Calculated properties

rev-vdW-DF2 gives half-Heusler ScRhTe a unit-cell volume (Z = 4) of 252.9 Å³ and a volume per atom of 21.07 Å³.
r²SCAN+rVV10 predicts that CoTaSe4 (space group #31) has a unit-cell volume of 501.6 Å³ and a number of formula units Z of 4.
r²SCAN predicts that Fe5Co6Al (space group #71) has a unit-cell volume of 274.8 Å³, a number of formula units Z of 2 and a volume per atom of 11.45 Å³.
PET-OMAD-S+D3(BJ) (machine-learned potential) gives In2SeS (space group #164) a unit-cell volume (8 atoms) of 208.5 Å³.
MACE-MPA-0 (machine-learned potential) gives W4Mo3 (space group #139) a unit-cell volume (Z = 2) of 222.2 Å³.
r²SCAN0 gives InSbTeO6 (space group #149) a unit-cell volume of 146.4 Å³ and a number of atoms in the cell of 9.
r²SCAN gives TiFe2Co4Si (space group #166) a unit-cell volume (hexagonal axes) of 277.9 Å³, a number of formula units Z of 3 and a volume per atom of 11.58 Å³.
AM05 gives NaBiO2 (space group #15) a unit-cell volume (16 atoms) of 244.2 Å³.
PET-MAD-S 1.6 (machine-learned potential) predicts that K2PdF4 (space group #123) has a unit-cell volume of 126.6 Å³ and a number of formula units Z of 1.
PBEsol predicts that Ti4MoAl3 (space group P4/mmm) has a unit-cell volume (Z = 1) of 125.5 Å³.
MACE-MPA-0 (machine-learned potential) gives Ba2CdO3 (space group #71) a unit-cell volume (12 atoms) of 228.5 Å³.
PET-OMAD-S (machine-learned potential) gives BaMgAu2Zn (space group I-4m2) a unit-cell volume (10 atoms) of 230.7 Å³ and a volume per atom of 23.07 Å³.
r²SCAN gives Ir2Si (space group #62) a unit-cell volume of 161.4 Å³, a number of formula units Z of 4 and a volume per atom of 13.45 Å³.
r²SCAN gives Mg4BiSbAs2O12 (space group #38) a unit-cell volume (Z = 2) of 520.0 Å³.
BEEF-vdW gives Pd4Cu (space group #139) a unit-cell volume (10 atoms) of 151.1 Å³.
r²SCAN predicts that InHgBi2As2 (space group #6) has a unit-cell volume (6 atoms) of 164.7 Å³.